GAM gives Be2STe3Zn2 (R3m, no. 160) a unit-cell volume (hexagonal axes, 24 atoms) of 594.6 Å³.
r²SCAN+rVV10 predicts that As2Li2Sr (P4/mmm, no. 123) has a unit-cell volume of 104.8 Å³ and a number of atoms in the cell of 5.
DFT (r2SCAN) gives ScMgZrZn (P4mm) a unit-cell volume of 82.04 Å³ and a number of formula units Z of 1.
DFT (r2SCAN) gives Ti3PtZn2 (P4mm) a unit-cell volume (Z = 1) of 93.13 Å³.
DFT (r2SCAN) gives NiRh6Zn (C2/m, no. 12) a unit-cell volume (Z = 2) of 213.3 Å³.
SevenNet-l3i5 (machine-learned potential) predicts that CuNO3 (R-3c, no. 167) has a unit-cell volume (hexagonal axes) of 314.5 Å³, a number of atoms in the cell of 30 and a volume per atom of 10.48 Å³.
DFT (PBEsol) gives Br3Ni (R-3c, no. 167) a unit-cell volume (hexagonal axes) of 532.5 Å³, a number of atoms in the cell of 24 and a volume per atom of 22.19 Å³.
DFT (r2SCAN) predicts that Mg3Se8 (R-3, no. 148) has a unit-cell volume (hexagonal axes, 33 atoms) of 785.7 Å³.
DFT (r2SCAN) predicts that BaSr2O3 (Immm) has a unit-cell volume of 222.5 Å³ and a number of formula units Z of 2.
DFT (PBEsol) gives rutile O2V a unit-cell volume (6 atoms) of 57.66 Å³.
DFT (PBE) gives VN (P63mc) a unit-cell volume (4 atoms) of 42.82 Å³ and a volume per atom of 10.71 Å³.
vdW-DF3-opt2 gives Li2O6TeW (P2_1/c, no. 14) a unit-cell volume of 483.2 Å³ and a number of atoms in the cell of 40.
DFT-LDA gives Al3CuRu (I4mm, no. 107) a unit-cell volume of 131.5 Å³ and a number of atoms in the cell of 10.
PET-OMat-S (machine-learned potential) predicts that AlN (F-43m) has a unit-cell volume of 85.30 Å³ and a number of formula units Z of 4.
DFT (PBE) predicts that BaSrAl8 (C2/m) has a unit-cell volume (20 atoms) of 461.4 Å³.
r²SCAN+rVV10 predicts that BaGaIr (P4/nmm, no. 129) has a unit-cell volume of 156.7 Å³ and a number of formula units Z of 2.
DFT (PBEsol) predicts that AgI5Na4 (R-3m, no. 166) has a unit-cell volume (hexagonal axes, 30 atoms) of 943.1 Å³ and a volume per atom of 31.44 Å³.
r²SCAN+rVV10 predicts that K7P3 (P63/mmc) has a unit-cell volume of 635.4 Å³ and a number of atoms in the cell of 20.
DFT (r2SCAN) gives CuMgSn (Pnma, no. 62) a unit-cell volume of 226.9 Å³ and a number of atoms in the cell of 12.
DFT (r2SCAN) gives Nb5Rh6Ti (Immm, no. 71) a unit-cell volume (Z = 2) of 373.4 Å³ and a volume per atom of 15.56 Å³.
DFT (r2SCAN) predicts that MnP-type NiSi (Pnma) has a unit-cell volume (8 atoms) of 95.17 Å³.
DFT (PBEsol) gives LiNb2O12Sr4Ta (I4/mmm, no. 139) a unit-cell volume (40 atoms) of 513.8 Å³.
SevenNet-l3i5 (machine-learned potential) predicts that ScPb2TaO6 (P4/mbm) has a unit-cell volume (Z = 2) of 275.4 Å³.
PET-OMat-S (machine-learned potential) predicts that Ge3Nb2Si3Ti (C2, no. 5) has a unit-cell volume of 278.3 Å³ and a number of formula units Z of 2.